| formula | symmetry | functional | result |
|---|---|---|---|
| CeMnAl2 | Cmcm, #63 | DFT-r2SCAN | nearest neighbours (Ce–Mn) 2.08 Å; nearest neighbours (Mn–Al) 2.63 Å |
| Ta3Mo13 | Amm2, #38 | DFT-r2SCAN | shear modulus 117 GPa; Young's modulus 306 GPa; Poisson ratio 0.30; density 11.6 g/cm³; hydrostatic bulk modulus 261 GPa; universal anisotropy index 0.29 |
| RbPd2Te3 | R-3m, #166 | r2SCAN+rVV10 | electrons per atom (filled shells, Te 5p) 4.4; band centre from the valence band top (filled shells, Te 5p) -2.66 eV |
| ordered MoS1.5Te0.5 | P-3m1, #164 | HSE06+D3(BJ) | calculated widest gap near the Fermi level 0.737 eV; calculated gap between filled and empty levels 0.737 eV |